First-principles data

DFT-r2SCAN gives Al4BAs3Sb2 (Cm, no. 8) an avg. NN distance at the Al site (4 neighbors) of 2.520 Å.